Computed values

| Formula | Symmetry | Theory | Convex hull distance ΔE_hull [meV/atom] | Cohesive energy [eV per atom] | Crystallographic density D_x [g cm⁻³] | Formation energy per atom including spin-orbit coupling [eV per atom] |
|---|---|---|---|---|---|---|
| AmSr₆O₈ | Fm-3m | r2SCAN | 39 | 5.37 | 5.52 | -3.014 |